Computed values

Crystal & Symmetry & Method & Result \\
\hline
WV2TiN4 & Pmm2 & PET-OMat-S (machine-learned potential) & volume of the unit cell (8 atoms) 74.70 Å³ \\
Au6AsPS6 & R3 & PET-MAD-S 1.6 (machine-learned potential) & unit-cell volume (hexagonal axes) 926.2 Å³; number of formula units Z 3; volume per atom 22.05 Å³ \\